[r²SCAN] amorphous Ta77N23 (remark: a learned potential made the glass; some cells are partly ordered): electronic density of states at the Fermi energy = 0.54 per eV per atom, bare band specific-heat coefficient γb = 1.6 ×10⁻⁴ k_B/K per atom
[r²SCAN] amorphous W77Cu23 (remark: a learned potential made the glass; some cells are partly ordered): electronic density of states at the Fermi energy = 0.62 per eV per atom, bare band specific-heat coefficient γb = 1.8 ×10⁻⁴ k_B/K per atom